DFT (r2SCAN) run on In2GeS (110) (space group I-42d) finished: surface ionization energy = 5.00 eV
r²SCAN+rVV10 run on Fd-3m LaNi2(100) on P63mc ZnO(10-10) (remark: this method failed a lab check: work of separation) finished: work of separation = 2.52 J/m2
N12 run on MnCuNaSe2 (space group Cm) finished: largest local spin magnetic moment μ_spin = 3.924 μB
r²SCAN+rVV10 run on P-421m BaTe3(100) on P63/mmc SrIn2P2(10-10) finished: work of separation = 0.38 J/m2, minimum interfacial distance = 2.86 Å, interface dipole potential = 1.12 eV
PET-OMAD-S+D3(BJ) (machine-learned potential) run on Sr2SBr2 (space group R-3m) finished: bulk modulus B = 26 GPa
DFT (r2SCAN) run on Sc2SbSe (space group Pmmn) finished: square root of the Fermi-surface average of v_F² = 4.76 10⁵ m/s, ω_p,a = 2.79 eV, b-axis plasma energy ħω_p = 3.97 eV, intraband plasma frequency for c-axis polarisation = 3.02 eV
PET-OMat-S (machine-learned potential) run on AgPdPtSi (space group P4mm) finished: wavenumber of the lowest-lying optical phonon at the Brillouin zone centre (negative if imaginary) = 61.87 1/cm
r²SCAN+U run on PtNiCa2O6 (space group P21/c) finished: d ln M/d ln V = 1.12, bulk modulus = 143 GPa
DFT (r2SCAN) run on GaFeNd3Se7 (space group P63) finished: total mag. moment w/o 4f contribution = 0.00 μB per formula unit
r²SCAN+rVV10 run on SnNpCsSe3 (space group P21/m) finished: electron effective mass along b = 0.17 m₀, electron effective mass m_e* at 8° from a = 1.2 m₀, m_e* at 8° from the ab-plane normal = 4.1 m₀
hybrid DFT (HSE06) run on InIr2Y2 (space group Immm) finished: mean density of states in a window of roughly ±0.2 eV centred on E_F = 0.454 states/eV per atom
r²SCAN+rVV10 shifted to the HSE06 gap run on ZnCdRb2P2 (space group P-6m2) finished: coefficient of direct absorption for 589 nm light = 10 per μm, photovoltaic efficiency limit of a 0.5 μm film from direct optical transitions = 22.3 %